Calculated properties

PbZrO$_3$ (PZO) (Amm2) by r2SCANh, of the electrons alone, at long wavelengths => refractive index anisotropy (Δn) 0.077, index of refraction 2.280; vs observed: PbZrO3 (Pbam): refractive index = 2.16 (at 589 nm, least principal value)
BiScO4 (P2/c) by HSE06, of the electrons alone, at long wavelengths => refractive index anisotropy (Δn) 0.131, index of refraction 2.168
Ba$_2$LuBiO$_6$ (R$\bar{3}$) by r2SCANh, of the electrons alone, at long wavelengths => refractive index anisotropy (Δn) 0.010, index of refraction 2.063
Al2TiO5 (P-1) by r2SCAN, of the electrons alone, at long wavelengths => refractive index anisotropy (Δn) 0.156, index of refraction 1.953; vs observed: Al2TiO5 (Cmcm): refractive index = 2.06 (at 589 nm, greatest principal value)
zircon-type lutetium orthovanadate by r2SCANh, of the electrons alone, at long wavelengths => refractive index anisotropy (Δn) 0.169, index of refraction 1.984